Simulation summary

* Y2NiN2 [I4/mmm]: r2SCAN meta-GGA mean Bader charge (Y) 1.90 e, mean Bader charge (Ni) -0.21 e, mean Bader charge (N) -1.79 e
* HoMoB<sub>4</sub> [#55]: r2SCAN meta-GGA shear modulus 202 GPa, Young's modulus 467 GPa, Poisson ratio 0.15, density 8.04 g/cm³, hydrostatic bulk modulus 225 GPa, universal anisotropy index 0.05
* Cd<sub>3</sub>(TeO<sub>3</sub>)<sub>2</sub>Br<sub>2</sub> [#12]: HSE06 hybrid DFT calculated least direct gap 3.92 eV, calculated band gap with spin-orbit coupling 3.74 eV, calculated least direct gap with spin-orbit coupling 3.90 eV
* Sc<sub>4</sub>SnTe<sub>3</sub> [#139]: r2SCAN+rVV10 shear modulus 39.9 GPa, Young's modulus 100 GPa, Poisson ratio 0.26, density 5.61 g/cm³, hydrostatic bulk modulus 68.2 GPa, universal anisotropy index 1.3
* MnPtCuGa [#216]: r2SCAN meta-GGA wavelength (dip in reflectance) 460 nm, reflectance (dip in reflectance) 35 %
* Rb2UBr4F2 [C2/m]: r2SCAN+U effective density of valence states at 300 K 9.5e+19 per cm³, distance to the next valence band of its spin 0.22 eV, distance to the valence top of the other spin 0.96 eV
* SrCaNF [#160], O-for-F substitution: r2SCAN with HSE06 band edges (remark: further charges may be stable) emission width at 300 K (electron capture at charge 0) 0.43 eV
* Zr2Si on Si(001), with segregated Hf: r2SCAN with HSE06 band edges (remark: this method failed its lab check) electron barrier 0.33 eV, hole barrier 0.79 eV
* BaLa4Ag5 [P4/mmm]: r2SCAN meta-GGA volume 28.9 Å³ per atom
* Li<sub>2</sub>PbPuCl<sub>8</sub> [#2]: r2SCAN+rVV10 shifted to the HSE06 gap refractive index at long wavelengths 1.86, electronic permittivity 3.46, refractive index at 589 nm 1.94, birefringence at long wavelengths 0.111, birefringence at 589 nm 0.152, onset of direct absorption at 1 per μm 2.34 eV
* ScNb<sub>2</sub>O<sub>6</sub> [#14]: r2SCAN meta-GGA formation energy -3.14 eV per atom
* Nd<sub>3</sub>Mn<sub>4</sub>Sn<sub>4</sub> [#71]: r2SCAN meta-GGA (remark: 4f levels left out) calculated band gap 0.00 eV
* Au<sub>2</sub>SiTe<sub>3</sub> [#9]: r2SCAN+rVV10 energy above hull 72 meV/atom, cohesive energy 3.34 eV/atom, density 8.00 g/cm³, formation energy with spin-orbit coupling 0.010 eV/atom
* TiPO4 [Pnma]: r2SCAN+U energy above hull 35 meV/atom, density 3.30 g/cm³
* Cs<sub>3</sub>AgCo<sub>2</sub>Br<sub>8</sub> [#164]: r2SCAN+U+rVV10 energy above hull 31 meV/atom, density 4.29 g/cm³
* Mn<sub>2</sub>Fe<sub>3</sub>Pt<sub>2</sub>Ni [#25], under 6 GPa: PBEsol+DMFT (remark: not the ground state) largest lasting moment of a d shell in the paramagnet 3.620 μB, largest instantaneous moment of a d shell 3.775 μB